r2SCAN+rVV10 run on C7H11NO7 (P2_1) finished: unit cell volume = 435.2 Å³, number of atoms in the cell = 52
r2SCAN meta-GGA run on TaGa3 (Fmmm) finished: unit cell volume (16 atoms) = 248.9 Å³
BEEF-vdW run on MoNi4Pd2Zn (P-4m2) finished: unit cell volume = 104.5 Å³, number of formula units Z = 1
DFT (PBEsol) run on Cd4HgZnSe6 (P3m1) finished: unit cell volume (12 atoms) = 327.3 Å³